DFT results

compound; symmetry; functional; result; measured
tetragonal Cd(BH4)2; No. 102; r2SCAN; average electronic contribution to the dielectric constant 2.97; -
3R-MoTe2; R3m; r2SCAN; "average electronic contribution to the dielectric constant 15.50; average total dielectric constant (electronic + ionic) 16.6; mean polar phonon frequency 31 meV; mean phonon frequency 20 meV"; MoTe2 (2H, P63/mmc): electronic permittivity = 8.4 (along c, from reflectance at 1.6 um, at liquid-nitrogen temperature), static permittivity = 22.3 (in the basal plane, infrared reflectivity)